- Na₂Se₂ (sodium diselenide) (space group P6₃/mmc): r2SCAN+rVV10 energy separation between the two highest valence bands 0.00 eV
- Br6 Cu2 Pt1 (space group R-3): r2SCAN+rVV10 energy separation between the two highest valence bands 0.00 eV
- Hg3 Rb2 Se4 (space group Ibam): r2SCAN+rVV10 energy separation between the two highest valence bands 0.00 eV
- Hg2 I2 Pb1 S2 (space group P4/mbm): r2SCAN+rVV10 energy separation between the two highest valence bands 0.00 eV